Simulation summary

| compound | symmetry | functional | result |
|---|---|---|---|
| BaBi4Sn4O15 | #36 | r2SCAN | cell volume (Z = 4) 1378 Å³ |
| B11 ZrAg | #129 | MS2 | volume of the conventional unit cell 78.76 Å³; number of atoms in the cell 4 |
| V5CrRu4 | P4/mmm | HSE06 | cell volume V (10 atoms) 128.6 Å³ |
| HgZnSSe | R3m | LDA | unit-cell volume (hexagonal axes) 277.3 Å³; number of atoms in the cell 12 |
| In2PSb | #156 | PET-MAD-S 1.6 (machine-learned potential) | conventional cell volume (4 atoms) 120.5 Å³ |
| Fe6AlSnC2 | #139 | PBEsol | cell volume (20 atoms) 208.8 Å³ |
| Sr2MgZnSb2F2 | #115 | r2SCAN | unit cell volume 180.9 Å³; number of formula units Z 1 |
| ThGeSe | #139 | PBEsol | conventional cell volume (12 atoms) 280.0 Å³ |
| BaAg2F4 | #62 | r2SCAN | unit cell volume 451.4 Å³; number of atoms in the cell 28 |
| Li2BaSiO4 | #121 | rigid-ion Morse (force field) | unit cell volume (16 atoms) 197.8 Å³ |
| LiZn2ScO4 | I-42m | rigid-ion Morse (force field) | unit-cell volume (Z = 2) 195.5 Å³ |
| Li2TaNbO6 | #146 | PET-OMAD-S (machine-learned potential) | volume of the conventional unit cell (hexagonal axes, 30 atoms) 315.0 Å³ |